DFT results

1. Au1 Cu2 S4 Sb1 (I-42m, #121): r2SCAN+SOC (remark: The undoped crystal's own electrons and holes change the coefficient by 10 μV/K or more up to 10²⁰ per cm³ at 300 K, up to 10²⁰ at 600 K and up to 10²¹ at 900 K, and the second set's often at heavier doping and lower temperature too. Those values hang on the overlap, and on giving electrons and holes the same relaxation time. r2SCAN can close a real gap. HSE06 gives these bands a gap of 0.34 eV) intrinsic Saa(300 K) -4 μV/K, intrinsic Saa(600 K) -3 μV/K, intrinsic Saa(900 K) 11 μV/K, Sc (undoped, 300 K) 13 μV/K, Sc (undoped, 600 K) 29 μV/K, Sc (undoped, 900 K) 54 μV/K
2. Ba3 Nb1 O9 V2 (Cm, #8): r2SCAN+U energy above hull (E_hull) 19 meV per atom, crystal density 6.40 g cm⁻³
3. S1 Sb1 Sc1 (P4/nmm, #129): DFT-r2SCAN lattice constant a 3.992 angstrom, c-axis lattice parameter 8.213 angstrom, crystal density 5.043 g cm⁻³, mean distance to the closest neighbouring atom 2.641 angstrom, shortest bond length from Sc to its first coordination sphere 2.551 angstrom, longest center-to-vertex distance in the Sc coordination polyhedron 3.246 angstrom
4. Zn3 Zr2 (001) surface (I4/mmm, #139), slab: large: RPBE RPBE adsorption energy of H -0.03 eV, E_ads of OH (RPBE) -0.14 eV, RPBE adsorption energy of H relative to that of OH 0.11 eV
5. Au2 Sn2 Sr1 (C2/m, #12): DFT-r2SCAN ε2^inter(0.5 eV) 34, ε2^inter(0.75 eV) 16, ε2^inter(1 eV) 13, ε2^inter(1.25 eV) 13, ε2^inter(1.5 eV) 16, ε2^inter(2 eV) 14
6. Sb4 V5 (I4/m, #87): DFT-r2SCAN ∂Pa/∂T at constant strain at 300 K 1.8 MPa/K, temperature derivative of thermal pressure in the b direction at 300 K 1.8 MPa/K, ∂Pc/∂T at constant strain at 300 K 2.6 MPa/K
7. At1 Cl6 Se6 W1 (P-1, #2): r2SCAN+rVV10 mean Bader basin volume V_Bader of W 11.6 Å³, mean Bader basin volume V_Bader of Se 27.1 Å³, mean Bader basin volume V_Bader of At 43.5 Å³, mean Bader basin volume V_Bader of Cl 28.6 Å³
8. S4 Si1 Tl4 (Cc, #9), P incorporated on the S sublattice (P_S), 4a site (0.47, 0.06, 0.62), most favorable growth conditions for the defect: r2SCAN+rVV10 with HSE06 band edges formation energy E_f of the defect with charge -1 for a Fermi level at the top of the valence band 1.82 eV, formation energy E_f of the defect with charge -2 for a Fermi level at the top of the valence band 4.44 eV
9. Pnma Sb2Se3(100)/P63mc ZnS(10-10) [4H polytype] heterostructure: r2SCAN+rVV10 with HSE06 band edges band offset VBM(film) − VBM(substrate) 0.46 eV, band offset CBM(film) − CBM(substrate) -1.64 eV
10. Ge3 In6 Pt5 Y7 (P-6, #174): DFT-r2SCAN DOS(EF) (with SOC) 0.31 per eV per atom
11. Al1 Mn1 Ru1 Zr1 (F-43m, #216), uniaxially strained by -1.6% along [001]: PET-OMat-S (machine-learned potential) volume per atom 15.1 A^3/atom
12. Ce2 O9 Si1 Ti2 (C2/m, #12): r2SCAN+U avg. Bader charge (Ce) 2.23 e, avg. Bader charge (Ti) 2.38 e, avg. Bader charge (Si) 3.31 e, avg. Bader charge (O) -1.39 e
13. In1 O3 Sc1 (R-3, #148): DFT-r2SCAN electron density-of-states effective mass 0.47 m₀, effective DOS Nc (T = 300 K) 8e+18 cm⁻³, gap to the next-higher conduction band 1.70 eV, effective mass of holes 2.5 m₀, hole DOS effective mass 10 m₀, effective density of states in the valence band at 300 K 7.9e+20 cm⁻³
14. O2 S1 Sc1 Y1 (P4mm, #99): DFT-r2SCAN F_vib(50 K) 58 meV per atom, F_vib(100 K) 56 meV per atom, F_vib(200 K) 47 meV per atom, F_vib(298 K) 28 meV per atom, F_vib(600 K) -65 meV per atom, F_vib(1000 K) -245 meV per atom
15. RuAs3 (P-1): DFT-HSE06 computed minimum direct band gap 1.56 eV, computed band-gap energy (incl. SOC) 1.43 eV
16. LiCa2C3H (P4/mbm, #127), H vacancy defect (Vac_H): r2SCAN with HSE06 band edges number of singly occupied orbitals in the +1 charge state 0.00, number of singly occupied orbitals in the 0 charge state 1, number of singly occupied orbitals in the -1 charge state 0.00
17. Ru3Zr on amorphous HfO2: r2SCAN with HSE06 band edges (remark: a learned potential made the glass; doubtful) ΦBp 3.895 eV
18. Ge3 La2 Rh4 Ti1 (P-4m2, #115): DFT-r2SCAN DOS at the Fermi level 0.52 per eV per atom
19. calcium titanate-type MgAl2O4, negative charge carriers (e⁻): HSE06+SOC peak thermoelectric power factor per relaxation time at 300 K 2.5 ×10¹⁰ W/(m K² s), peak thermoelectric power factor per relaxation time at 600 K 7.1 ×10¹⁰ W/(m K² s), peak thermoelectric power factor per relaxation time at 900 K 13 ×10¹⁰ W/(m K² s)
20. YAs (P63/mmc): DFT-r2SCAN heat of formation -1.76 eV per atom [experiment: YAs (NaCl structure, Fm-3m): formation enthalpy -77.4 kcal/mol]
21. B2 Cr3 Fe1 (Fmm2, #42): DFT-r2SCAN volume per atom 9.2 A^3/atom
22. Zr9Ni11 (I4/m): DFT-r2SCAN DOS(EF)/(mean DOS on the emptier side) 0.667, emptier-side mean DOS ⟨N(E)⟩ 0.87 per eV per atom
23. LaCH (C2/m, #12): DFT-r2SCAN daylight transmittance of a 10 nm film 65 %, hyperbolic bandwidth 0.00 eV, mean imaginary part of the interband dielectric function from 800 to 2500 nm 18
24. U2Cr30P19 (P-6): DFT-r2SCAN net spin moment μS from a spin-orbit calculation 6.93 μB per formula unit